First-principles data

| crystal | symmetry | lab value | functional | remark | magnetic moment [μ_B/atom] |
|---|---|---|---|---|---|
| Al1 Ca7 Mo8 O32 | P1 | - | r2SCANh | the magnetic order is undecided | 0.02 |
| gamma′-tetrairon mononitride | - | saturation moment per atom 1.8 μB (approximate, magnetometer) | LAK | - | 2.24 |